According to r2SCAN+rVV10, C15H8Br2N2 [P-1] has an enthalpy of formation of 0.16 eV/atom. At the r2SCAN level, rhombohedral Co-Ni-Cu compound CoNi3Cu [R3m] shows an enthalpy of formation of 0.02 eV/atom. At the r2SCAN level, Sr2Ag3Al4Si [P-4m2] shows an enthalpy of formation of -0.26 eV/atom. At the PBEsol level, ErMnIr4 [F-43m] (remark: not the ground state) shows an enthalpy of formation of -0.20 eV/atom. According to r2SCAN+rVV10, orthorhombic Rb5H4Cl [Immm] has an enthalpy of formation of -0.67 eV/atom. At the PBEsol level, orthorhombic tantalum boride (Ta3B4) [Immm] shows an enthalpy of formation of -0.83 eV/atom. At the optB86b-vdW level, Mn5Si3-type Y5Si3 shows an enthalpy of formation of -0.77 eV/atom. According to r2SCAN, monoclinic TiK2O2Se [C2/c] has an enthalpy of formation of -2.32 eV/atom. According to r2SCAN+D3(BJ), trigonal hafnium zirconium niobium nitride (HfZrNb2N4) [P3m1] (remark: doubtful: it includes the strain energy of another functional's geometry) has an enthalpy of formation of -1.22 eV/atom. According to r2SCAN, cubic rhodium germanide (Rh2Ge) [Fm-3m] has an enthalpy of formation of -0.41 eV/atom. According to r2SCAN, monoclinic scandium zirconium nitride (ScZr3N) [P2_1/c] has an enthalpy of formation of -0.78 eV/atom. When Rh2Pu (Fd-3m) is measured, the formation enthalpy is -180 kJ/mol (298 K, Knudsen effusion mass spectrometry). According to PET-OMat-S (machine-learned potential), cubic Laves phase Rh2Pu has an enthalpy of formation of -0.50 eV/atom. According to r2SCAN, rhombohedral dichromium carbide (Cr2C) [R-3m] has an enthalpy of formation of 0.07 eV/atom. At the r2SCAN+rVV10 level, orthorhombic cadmium zinc antimonide (CdZnSb2) [P2_12_12_1] shows an enthalpy of formation of -0.05 eV/atom. At the r2SCAN level, triclinic Li2NaBP2O8 [P-1] shows an enthalpy of formation of -2.53 eV/atom. According to r2SCAN+U, trigonal rubidium cadmium nickel fluoride (Rb3Cd2NiF9) [P-3m1] has an enthalpy of formation of -2.70 eV/atom. Experimentally, Co3S4 (Fd-3m) has a formation enthalpy of -359.2 kJ/mol (298 K). According to RPA, linnaeite (tricobalt tetrasulfide) (using the r²SCAN-relaxed structure) (remark: from ferromagnetic hcp Co) has an enthalpy of formation of -0.47 eV/atom. At the r2SCAN+rVV10 level, orthorhombic Ni-Ag compound Ni5Ag [Cmmm] shows an enthalpy of formation of 0.19 eV/atom. At the r2SCAN level, hexagonal barium rhodium boride (BaRh6B4) [P6/mmm] shows an enthalpy of formation of -0.43 eV/atom. At the PET-OMAD-S (machine-learned potential) level, Y6Zn4AlGa [C2/m] shows an enthalpy of formation of -0.43 eV/atom. At the r2SCAN+U+rVV10 level, trigonal rubidium lead manganese chloride (RbPbMn2Cl8) [P-3] shows an enthalpy of formation of -1.47 eV/atom. According to r2SCAN, monoclinic AlB3SbAs3 [Cm] has an enthalpy of formation of 0.09 eV/atom. According to r2SCAN+rVV10, tetragonal Bi3O2Se3 [I4/mmm] has an enthalpy of formation of -0.80 eV/atom. At the r2SCAN level, tetragonal Nb-Al-Co compound NbAl2Co [I4/mmm] (ferromagnetic) (remark: doubtful: it includes the strain energy of another functional's geometry) shows an enthalpy of formation of -0.15 eV/atom. According to r2SCAN, alpha-formamidinium tin iodide [Amm2] has an enthalpy of formation of -0.36 eV/atom. According to r2SCAN, monoclinic Rb2SiH2F4 [C2/m] has an enthalpy of formation of -2.36 eV/atom. At the r2SCAN level, GaSbF6 [C2/m] shows an enthalpy of formation of -2.59 eV/atom. According to r2SCAN+D4, trigonal Sr2TeI2 [P-3m1] has an enthalpy of formation of -2.13 eV/atom. According to r2SCAN+rVV10, monoclinic ReRb2Cl4F2 [C2/m] has an enthalpy of formation of -2.01 eV/atom. At the HSE06 level, monoclinic CoScBC [Pm] (Pm-ordered, unlike-pair fraction 100%) (remark: doubtful: it includes the strain energy of another functional's geometry) shows an enthalpy of formation of -0.22 eV/atom. According to r2SCAN+rVV10, orthorhombic C9H5ClCrO3 [P2_12_12_1] has an enthalpy of formation of -0.30 eV/atom. At the r2SCAN+rVV10 level, PbTiO4 [Pca21] shows an enthalpy of formation of -2.18 eV/atom.